ScZrRu in No. 63 by r²SCAN => mean Bader basin volume (Sc) 11.2 Å³, mean Bader basin volume (Zr) 19.7 Å³, mean Bader basin volume (Ru) 26.4 Å³
TlCdO(AsO₄) in No. 15 by r²SCAN => mean Bader basin volume (Tl) 15.7 Å³, mean Bader basin volume (Cd) 15.8 Å³, mean Bader basin volume (As) 8.0 Å³, mean Bader basin volume (O) 14.5 Å³
YRh5P2 in Immm by r²SCAN => mean Bader basin volume (Y) 14.6 Å³, mean Bader basin volume (Rh) 16.1 Å³, mean Bader basin volume (P) 13.0 Å³
TaMn in Pm-3m by r²SCAN => mean Bader basin volume (Ta) 14.5 Å³, mean Bader basin volume (Mn) 13.8 Å³
K2CrNp2S6 in C2/m by r2SCAN+rVV10 => mean Bader basin volume (K) 21.8 Å³, mean Bader basin volume (Cr) 10.3 Å³, mean Bader basin volume (Np) 19.8 Å³, mean Bader basin volume (S) 31.2 Å³
Ba₆AuIn in No. 148 by r²SCAN => mean Bader basin volume (Ba) 52.9 Å³, mean Bader basin volume (Au) 64.6 Å³, mean Bader basin volume (In) 78.8 Å³
NaNiH₃ in No. 221 by r²SCAN => mean Bader basin volume (Na) 7.6 Å³, mean Bader basin volume (Ni) 12.2 Å³, mean Bader basin volume (H) 6.4 Å³
ordered Ba₀.₃₇₅Sr₀.₆₂₅MoO₃ in No. 16 by r2SCAN+U => mean Bader basin volume (Ba) 21.0 Å³, mean Bader basin volume (Sr) 16.3 Å³, mean Bader basin volume (Mo) 10.2 Å³, mean Bader basin volume (O) 12.6 Å³
RuO(PO4) in C2/c by r²SCAN => mean Bader basin volume (Ru) 9.7 Å³, mean Bader basin volume (P) 2.8 Å³, mean Bader basin volume (O) 13.8 Å³
LiIn₂NpBr₆ in No. 14 by r2SCAN+U => mean Bader basin volume (Li) 4.1 Å³, mean Bader basin volume (In) 31.6 Å³, mean Bader basin volume (Np) 21.9 Å³, mean Bader basin volume (Br) 39.2 Å³
TiMnSi in No. 62 by r²SCAN => mean Bader basin volume (Ti) 10.6 Å³, mean Bader basin volume (Mn) 13.2 Å³, mean Bader basin volume (Si) 18.7 Å³
C₁₀H₂₀Br₂GeS₄ in No. 13 by r2SCAN+rVV10 => mean Bader basin volume (Ge) 21.0 Å³, mean Bader basin volume (C) 8.7 Å³, mean Bader basin volume (H) 6.4 Å³, mean Bader basin volume (S) 24.5 Å³, mean Bader basin volume (Br) 38.5 Å³
Cs2CuMnS4 in Fddd by r2SCAN+rVV10 => mean Bader basin volume (Cs) 37.0 Å³, mean Bader basin volume (Cu) 13.1 Å³, mean Bader basin volume (Mn) 10.3 Å³, mean Bader basin volume (S) 31.6 Å³
Ti2Pd2Pt5 in C2/m by r²SCAN => mean Bader basin volume (Ti) 9.0 Å³, mean Bader basin volume (Pd) 14.8 Å³, mean Bader basin volume (Pt) 17.6 Å³
BaAg2Bi2O6 in C2/m by r²SCAN => mean Bader basin volume (Ag) 30.0 Å³, mean Bader basin volume (Ba) 26.0 Å³, mean Bader basin volume (Bi) 16.4 Å³, mean Bader basin volume (O) 16.3 Å³
NaMn5Br12 in C2/m by r2SCAN+U+rVV10 => mean Bader basin volume (Na) 8.9 Å³, mean Bader basin volume (Mn) 11.9 Å³, mean Bader basin volume (Br) 34.8 Å³